First-principles data

AcH(CN2) [P21/m] was studied in r2SCAN, where its principal component of the electric field gradient at the actinium site equals 19.4 ×10²¹ V/m², its electric field gradient asymmetry η at the actinium nucleus equals 0.03, its principal component of the electric field gradient at the carbon site equals -4.14 ×10²¹ V/m², its electric field gradient asymmetry η at the carbon nucleus equals 0.01, its principal component of the electric field gradient at the hydrogen site equals -0.25 ×10²¹ V/m² and its electric field gradient asymmetry η at the hydrogen nucleus equals 0.60.
Measurements on ZrGe (Pnma) find a band gap of 0 eV (metallic, no gap). Within HISS+SOC, ZrGe [P63/mmc] is found to have a calculated band-gap energy of 0.00 eV.
Within r2SCAN, Zn2K2RbF7 [I4/mmm] is found to have a nearest-neighbour bond length d(Zn–F) of 2.00 Å, a nearest-neighbour bond length d(K–F) of 2.61 Å and a nearest-neighbour bond length d(Rb–F) of 2.88 Å.
FeTi4P6O24 [P-1] was studied in r2SCAN+U and HSE06, where its electronic dielectric constant equals 3.35, its lattice contribution to the permittivity ε_latt equals 8.56, its refraction index equals 1.83, its n_max − n_min equals 0.022, its electronic zero-frequency reflectivity R(0) equals 0.086 and its electronic polarizability α_e equals 46.2 Å³ per formula unit.
Within r2SCAN+rVV10, SnZnBr4 [C2/c] is found to have a DOS-weighted average of E − E_VBM over occupied Br 4p states of -2.08 eV.
Cu3Y2Si [Pmm2] was studied in r2SCAN, where its yttrium 4d density of states at the Fermi energy per eV per yttrium atom equals 0.87, its copper 3d density of states at the Fermi energy per eV per copper atom equals 0.099 and its silicon 3p density of states at the Fermi energy per eV per silicon atom equals 0.49.
GaIn2La [P4/mmm] was studied in r2SCAN, where its perceptual lightness L* equals 89, its a* equals -1, its CIELAB b* (+ yellow, − blue) equals 2 and its C* equals 2.
Within r2SCAN, InTa3 [P4/mmm] is found to have a λ_dip (reflectance) of 520 nm and a dip reflectance of 48 %.